At the r2SCAN level, LiSr₃In₂ (P3̄m1) shows a nearest neighbours (Sr–In) of 3.49 Å and a nearest neighbours (Li–Sr) of 3.55 Å.